At the r2SCAN+rVV10 shifted to the HSE06 gap level, monoclinic Tl6BrCl5 (space group C2/m) shows an onset of direct absorption at 1 per μm of 2.98 eV, a calculated onset above band gap of 0.04 eV, an onset of direct absorption at 10 per μm of 3.94 eV, a direct absorption at 589 nm of 0.00 per μm and an efficiency of an ideal solar cell 0.5 μm thick by direct absorption of 4.7 %.
According to r2SCAN+rVV10, CaPt4Bi12 (space group Im-3) has a states at the Fermi level of 0.51 per eV per atom.
According to r2SCAN+U, rhombohedral Co2(SO4)3 (space group R-3c) has an electron density of states mass of 9.5 m_e, an effective density of conduction states at 300 K of 7.4e+20 per cm³, a distance to the next conduction band of its spin of 0.00 eV, a hole mass of 2.4 m_e, a hole density of states mass of 2.9 m_e and an effective density of valence states at 300 K of 1.2e+20 per cm³.
According to r²SCAN, Ca2MgTeO6 (space group P21/c) has a vibrational free energy (50 K) of 68 meV/atom, a vibrational free energy (100 K) of 67 meV/atom, a vibrational free energy (200 K) of 60 meV/atom, a vibrational free energy (298 K) of 45 meV/atom, a vibrational free energy (600 K) of -36 meV/atom and a vibrational free energy (1000 K) of -199 meV/atom.
At the r2SCAN+rVV10 level, triclinic ZnAl2Te2Se2 (space group P1) shows a rms displacement at 298 K (Te, a) of 0.106 Å, a rms displacement at 298 K (Te, b) of 0.101 Å, a rms displacement at 298 K (Te, c) of 0.104 Å, a rms displacement at 298 K (Se, a) of 0.103 Å, a rms displacement at 298 K (Se, b) of 0.106 Å and a rms displacement at 298 K (Se, c) of 0.098 Å.
At the r²SCAN level, MnFeAl2 (space group Pmmm) shows an absorption of a small sphere in water (400 to 700 nm) of 12 μm²/μm³ and an absorption of a small sphere in water (700 to 1350 nm) of 5.8 μm²/μm³.
At the r²SCAN level, tetragonal Hf2Pt (space group I4/mmm) shows an absorption of a small sphere in water (400 to 700 nm) of 14 μm²/μm³ and an absorption of a small sphere in water (700 to 1350 nm) of 5.3 μm²/μm³.
At the HSE06 level, orthorhombic Ba2CdBiSb (space group Cmc21) shows a calculated least direct gap of 0.77 eV, a calculated band gap with spin-orbit coupling of 0.43 eV and a calculated least direct gap with spin-orbit coupling of 0.46 eV.